First-principles data

hexagonal ordered Ta0.5Nb0.5C in P-6m2, No. 187 was studied in GGA-PBEsol, where its cell volume V equals 45.27 Å³, its number of atoms in the cell equals 4 and its volume per atom equals 11.32 Å³.
Within MACE-MPA-0 (machine-learned potential), hexagonal CeCuSi in P6_3/mmc, No. 194 is found to have a cell volume V (6 atoms) of 119.2 Å³.
Within GGA-PBEsol, In2Ga2P3As in R3m is found to have a cell volume V (hexagonal axes) of 560.3 Å³ and a number of atoms in the cell of 24.
Within SOGGA, tetragonal CaRhNiPb2 in I-4m2, No. 119 is found to have a cell volume V (10 atoms) of 215.3 Å³.
NiAs-type chromium(II) selenide was studied in r²SCAN+rVV10, where its cell volume V equals 76.00 Å³, its number of formula units Z equals 2 and its volume per atom equals 19.00 Å³.
triclinic ZnScInSSe3 in P1, No. 1 was studied in r²SCAN, where its cell volume V equals 189.0 Å³, its number of atoms in the cell equals 7 and its volume per atom equals 27.00 Å³.
Within r²SCAN, orthorhombic NbVW in Imma, No. 74 is found to have a cell volume V of 194.9 Å³ and a number of formula units Z of 4.
Within HSE03, tetragonal Zr3Ga2 in P4/mbm, No. 127 is found to have a cell volume V (Z = 2) of 199.3 Å³ and a volume per atom of 19.93 Å³.
hexagonal Ta2RuN3 in P-62m, No. 189 was studied in PET-OMAD-S (machine-learned potential), where its cell volume V equals 65.20 Å³ and its number of formula units Z equals 1.
Within HSE, tetragonal LiCuBeSiS4 in I-4, No. 82 is found to have a cell volume V of 275.2 Å³ and a number of formula units Z of 2.
Within PET-MAD-S 1.6 (machine-learned potential), orthorhombic copper disulfide in Pnnm, No. 58 is found to have a cell volume V (6 atoms) of 97.81 Å³.
orthorhombic MgCd2Te3 in Imm2, No. 44 was studied in PET-OMAD-S (machine-learned potential), where its cell volume V (Z = 2) equals 407.2 Å³ and its volume per atom equals 33.94 Å³.
orthorhombic TiPt5 in Cmmm, No. 65 was studied in EAM (force field), where its cell volume V equals 184.0 Å³ and its number of formula units Z equals 2.
orthorhombic perovskite calcium zirconium sulfide was studied in HSE, where its cell volume V equals 443.2 Å³, its number of atoms in the cell equals 20 and its volume per atom equals 22.16 Å³.
zirconium nickel tin half-Heusler was studied in WC, where its cell volume V equals 223.8 Å³ and its number of formula units Z equals 4.
tetragonal Sr2Mn6Si5 in I4/mmm, No. 139 was studied in GGA-PBE, where its cell volume V (Z = 2) equals 439.1 Å³.
Within HSE, rhombohedral RbSbTe2 in R3m, No. 160 is found to have a cell volume V (hexagonal axes, Z = 3) of 448.9 Å³.
Within HSE, tetragonal zinc tantalate in P4_2/mnm, No. 136 is found to have a cell volume V of 206.8 Å³, a number of atoms in the cell of 18 and a volume per atom of 11.49 Å³.
Within r²SCAN, rhombohedral cesium hexabromotantalate(V) in R-3, No. 148 is found to have a cell volume V (hexagonal axes, 24 atoms) of 931.2 Å³.
Within GGA-PBEsol, orthorhombic Sr3CaGe2O8 in Amm2, No. 38 (remark: doubtful: it relaxed to a cell whose proportions differ from the given one's by over 8%) is found to have a cell volume V (28 atoms) of 353.4 Å³ and a volume per atom of 12.62 Å³.
Within PET-MAD-S 1.6 (machine-learned potential), δ-titanium dihydride is found to have a cell volume V of 86.66 Å³ and a number of atoms in the cell of 12.
hexagonal CuAl in P-6m2, No. 187 was studied in GGA-PBEsol, where its cell volume V equals 26.47 Å³, its number of formula units Z equals 1 and its volume per atom equals 13.23 Å³.
tetragonal Ta2VMn in P4/mmm, No. 123 was studied in r²SCAN, where its cell volume V (4 atoms) equals 60.04 Å³.
Within PET-OMat-S (machine-learned potential), SbGaN2 in P3m1 is found to have a cell volume V (Z = 1) of 68.85 Å³.
Within LAK, CsHgBr3 in Pm-3m is found to have a cell volume V of 182.9 Å³, a number of atoms in the cell of 5 and a volume per atom of 36.59 Å³.
Within MACE-MPA-0 (machine-learned potential), cubic Ba2TiSnO6 in Fm-3m, No. 225 is found to have a cell volume V (40 atoms) of 550.7 Å³.
tetragonal USbSe in P4/nmm, No. 129 was studied in r²SCAN+rVV10, where its cell volume V (6 atoms) equals 155.5 Å³ and its volume per atom equals 25.92 Å³.
Within GGA-PBE, m-gallium(II) telluride is found to have a cell volume V of 830.6 Å³ and a number of formula units Z of 12.
CsBaCr3F12 in C2/c was studied in r²SCAN+U, where its cell volume V (136 atoms) equals 2103 Å³.
Rb3TeO3F3 in R3 was studied in MS0, where its cell volume V (hexagonal axes, 30 atoms) equals 582.8 Å³ and its volume per atom equals 19.43 Å³.
Ru2CoAgAl6 in Amm2 was studied in r²SCAN, where its cell volume V (20 atoms) equals 274.8 Å³.
Ga2Se5 in C2/m was studied in HSE06+D3, where its cell volume V equals 362.9 Å³, its number of formula units Z equals 2 and its volume per atom equals 25.92 Å³.